Simulation summary

Q: What does HISS give for tetragonal Ag2Au2SnSb in P4mm (remark: doubtful: the cell and its end members may not have kept one structure)?
A: The excess enthalpy over a mechanical mixture of P4mm Ag4SnSb and P4mm Au4SnSb is -48.08 meV/atom.